Calculated properties

| Compound | Symmetry | Theory | Result |
|---|---|---|---|
| WTa$_2$ | No. 139 | HSE06 | cell volume (Z = 2) 103.3 Å³ |
| zinc blende gallium bismuthide | - | r2SCAN | cell volume V 256.3 Å³; number of formula units Z 4 |
| Mn$_4$Cu$_3$SrO$_{12}$ | No. 204 | HSE06 | unit-cell volume (40 atoms) 376.0 Å³ |
| SnSiO$_4$ | No. 65 | PBE | cell volume V 122.6 Å³; number of formula units Z 2; volume per atom 10.21 Å³ |
| AlGaN2 | P3m1 | PBE | volume of the conventional unit cell 44.80 Å³; number of formula units Z 1 |
| Sc$_6$Te$_4$S | No. 12 | PET-OMat-S (machine-learned potential) | unit cell volume (22 atoms) 548.5 Å³ |
| SnAuSb$_2$ | No. 65 | PBEsol | cell volume (Z = 2) 201.8 Å³ |
| Pt$_2$Hf$_3$Se$_{10}$ | No. 12 | PET-MAD-S 1.6+D3(BJ) (machine-learned potential) | cell volume V 716.1 Å³; number of formula units Z 2 |